First-principles data

| compound | space group | case | functional | remark | calculated ε(lowest unoccupied) − ε(highest occupied) [eV] |
|---|---|---|---|---|---|
| Ga2InPSb2 | P3m1 | Cd_Ga center (site 1 of 4), substitution level 1/12 | GGA-PBEsol | - | 0.000 |
| stannite SnHgCu2Te4 | - | Ru_Sn center, substitution level 1/4 | r²SCAN | - | 0.000 |
| AlAgTe2 | I-42d | Ta_Al center, substitution level 1/8 | N12 | - | 0.000 |
| TiSn2O4 | P42/mbc | As_Ti center, substitution level 1/4 | DD-r²SCANH | - | 0.000 |
| ordered Zr0.5Ti0.5SeTe | - | nanosheet | HSE12 | - | 0.053 |
| ordered In0.5Ga0.5As0.5Sb0.5 | Pmn21 | Pb_Ga center, substitution level 1/8 | HSE | - | 0.000 |
| AlGa2NP2 | Cm | P_i^× center, 36-site supercell | SG4 | - | 0.000 |
| FeAg2GeSe4 | Pm | - | SOGGA | - | 0.022 |
| ordered VSnS1.5Se2.5 | - | nanosheet | N12 | doubtful: the cells may be in different spin or electronic states, so their differences needn't come from the stated change | 0.000 |
| AlIn5P3As3 | P1 | V_P^× center (site 3 of 3), 24-site supercell | TM | - | 0.000 |
| InAlAsSb | Cm | neutral Sb vacancy (site 4 of 4), 32-atom cell | GGA-PBEsol | - | 0.000 |
| Y4Al2O9 | P21/c | neutral O vacancy (site 4 of 9), 60-atom cell | GGA-PBEsol | - | 2.144 |